[DFT-r2SCAN] rubidium barium plutonium oxide Rb2BaPuO5 (space group Immm, no. 71): volume = 19.2 Å³ per atom
[DFT-HSE06] AgGa3As2S2 (space group P-4m2): volume = 22.5 Å³ per atom
[rev-vdW-DF2] indium gallium telluride InGaTe3 (space group R3m, no. 160): volume = 28.7 Å³ per atom
[r²SCAN+rVV10] BiSb2Se5 (space group Pnnm, no. 58): volume = 27.7 Å³ per atom
[DFT-r2SCAN] K2ZrOsO6 (space group Fm-3m): volume = 12.9 Å³ per atom
[DFT-r2SCAN] intermetallic ScMg2Zn (space group I4/mmm, no. 139): volume = 20.2 Å³ per atom
[DFT (LDA)] lithium silver carbide LiAgC2 (space group P-6m2, no. 187): volume = 15.1 Å³ per atom
[MACE-MPA-0 (machine-learned potential)] CaCu2SiSe4 (space group I-42m): volume = 23.2 Å³ per atom